Q: What does r2SCAN+rVV10 give for orthorhombic AgInS2?
A: The formation energy is -0.55 eV per atom.

Q: What does r²SCAN give for ScRe2Os2B3C2 (P63/mmc, #194)?
A: The formation energy is -0.33 eV per atom.

Q: What does r2SCAN+D3(BJ)-ATM+SOC give for Hf3Ti6CN2 (C2/m, #12)?
A: The formation energy is -0.95 eV per atom.

Q: What does PBEsol give for HfZrTi4N6 (Cm, #8)?
A: The formation energy is -1.93 eV per atom.

Q: What does MACE-MPA-0 (machine-learned potential) give for BaEuZn4Si3Ge (Amm2, #38) ((1+1) SL)?
A: The formation energy is -0.33 eV per atom.

Q: What does revPBE+D3 give for Pr3Ga3Ge2O10S3 (P-62c, #190)?
A: The formation energy is -2.11 eV per atom.

Task: estimate the SevenNet-0 (machine-learned potential) result for TiMoPtAl (Pmmm, #47).
Answer: formation energy -0.78 eV per atom

Q: What does r2SCAN+rVV10 give for ZnSiAsP (I212121, #24)?
A: The formation energy is -0.32 eV per atom.